DFT results

When zinc-blende AlP (+2.4% [001] uniaxial strain) is calculated with GFN1-xTB (tight binding), the strain energy is 2.646 meV/atom and the axial stress under uniaxial loading (tensile positive) is 1.666 GPa.

When Li$_2$UPt$_2$ (#139) is calculated with r2SCAN, the E$_f$ is -0.62 eV/atom.

When MgZnSi$_2$As$_4$ (#82) is calculated with mBJ, the computed mBJ band gap is 1.87 eV.

We ran r2SCAN on TlLu$_3$Sc$_4$O$_{12}$ (#6) and found that its magnetic moment is 0.00 μ_B/atom.

When SrZn$_2$P$_2$ (#164) is calculated with r2SCAN, the crystallographic density D$_x$ is 4.55 g/cm3, the E$_{hull}$ (compound itself excluded from the hull) is -98 meV/atom and the E$_{coh}$ per atom is 3.14 eV/atom.

When BiIrWO$_6$ (#33) is calculated with r2SCAN, the crystallographic density D$_x$ is 9.96 g/cm3, the E$_{hull}$ (compound itself excluded from the hull) is 82 meV/atom and the E$_{coh}$ per atom is 5.42 eV/atom.

We ran PBEsol on Zr$_2$TaC$_2$N (#164) (remark: doubtful: the k-mesh, or the interpolation on it, may be too coarse) and found that its λ$_e$-ph is 0.575.

When Li$_7$Sn (#225) is calculated with r2SCAN, the magnetic moment is 0.00 μ_B/atom.

We ran revPBE on HfRuPdSi$_2$ (#119) and found that its E$_f$ is -0.66 eV/atom.

When MnZnSb (#11) is calculated with r2SCAN, the crystallographic density D$_x$ is 7.07 g/cm3 and the N(E$_F$) is 0.35 per eV per atom. Experiment gives MnZnSb (ZrSiSe type, P4/nmm) a density of 7.11 g/cm³ (refined occupancies Mn 0.889, Zn 0.942, X-ray diffraction).

We ran LDA on LuBS$_3$ (#167) and found that its average volume per atom is 19.8 A^3/atom.

When NbMoCSi (P3m1) is calculated with MACE-MPA-0 (machine-learned potential), the min. optical phonon freq. at Γ (imag. as negative) is 119.0 cm-1.

We ran MACE-MPA-0 (machine-learned potential) on ordered Mg$_{0.5}$Zn$_{0.5}$O (#156) ((0001) biaxial strain, ε = -1.5%) and found that its average volume per atom is 12.1 A^3/atom.

We ran PBEsol on NiCu2Pt (F-43m) and found that its min. optical phonon freq. at Γ (imag. as negative) is 145.5 cm-1.

We ran r2SCAN on Mn$_9$O$_8$Cl$_2$ (#115) (remark: the magnetic order is undecided) and found that its magnetic moment is 0.26 μ_B/atom.

We ran PBE on ZrPt$_4$ (#87) and found that its shear modulus of elasticity is 68 GPa and its elastic modulus (E) is 185 GPa.